tetragonal strontium tungstate | vdW-DF3-opt2 | volume of the conventional unit cell 350.4 Å³ | number of atoms in the cell 24
Hg2Cd4SSe5 in P3m1, No. 156 | PBE | unit-cell volume (12 atoms) 354.6 Å³
CoAsO3 in R3c | SevenNet-l3i5 (machine-learned potential) | unit cell volume (hexagonal axes) 379.4 Å³ | number of atoms in the cell 30
rock-salt yttrium monotelluride in Fm-3m, No. 225 | PBEsol | unit cell volume 224.7 Å³ | number of atoms in the cell 8
delta-SnAu | r²SCANh | unit cell volume 91.80 Å³ | number of formula units Z 2
AlAuCl4 in C2/m, No. 12 | PBE+D3(BJ) | volume of the unit cell (Z = 2) 276.3 Å³
copper aluminum ditelluride in P-4m2, No. 115 | r2SCAN | cell volume V 109.5 Å³ | number of formula units Z 1
FeRhSr2Si2 in P-4m2, No. 115 | vdW-DF3-opt2 | unit cell volume 137.3 Å³ | number of formula units Z 1
Ag10AlCd in C2/m | PET-OMAD-S (machine-learned potential) | unit cell volume (24 atoms) 401.1 Å³
Tl4ThPo4 in C2/m, No. 12 | r²SCAN+rVV10 | volume of the conventional unit cell 683.3 Å³ | number of atoms in the cell 18
Sn2BaTl2Te4 in C2/m, No. 12 | r2SCAN | volume of the unit cell 668.2 Å³ | number of atoms in the cell 18
stishovite (silica) in P4_2/mnm, No. 136 | PET-OMat-S (machine-learned potential) | volume of the unit cell (6 atoms) 48.30 Å³